Simulation summary

| Compound | Symmetry | Method | Modulus of hydrostatic compression [GPa] |
|---|---|---|---|
| Ba<sub>2</sub>BiCu<sub>3</sub>O<sub>6</sub> | P4/mmm, no. 123 | r²SCAN | 93.9 |
| Y<sub>2</sub>TeS<sub>2</sub> | Immm, no. 71 | r2SCAN+rVV10 | 49.5 |
| CdSnSbP | I2<sub>1</sub>2<sub>1</sub>2<sub>1</sub>, no. 24 | r2SCAN+rVV10 | 53.3 |
| Bi<sub>2</sub>(SO<sub>4</sub>)<sub>3</sub> | R-3c, no. 167 | r²SCAN | 22.7 |
| Ca<sub>28</sub>Ga<sub>11</sub> | Imm2, no. 44 | r²SCAN | 29.0 |
| Lu<sub>5</sub>Rh<sub>3</sub> | P6<sub>3</sub>/mcm, no. 193 | r²SCAN | 89.6 |
| MgZn3(CO3)4 | R-3 | r²SCAN | 126 |
| MgZr<sub>2</sub>Ir<sub>9</sub> | P4/mmm, no. 123 | r²SCAN | 277 |
| V<sub>4</sub>CrRh | Cmmm, no. 65 | r²SCAN | 165 |
| Tb<sub>12</sub>Os<sub>5</sub>C<sub>15</sub> | P-62m, no. 189 | r²SCAN | 127 |
| Bi<sub>2</sub>RhS<sub>4</sub> | C2/m, no. 12 | r²SCAN | 33.2 |
| Dy<sub>3</sub>Ru<sub>4</sub>Al<sub>12</sub> | P6<sub>3</sub>/mmc, no. 194 | r²SCAN | 132 |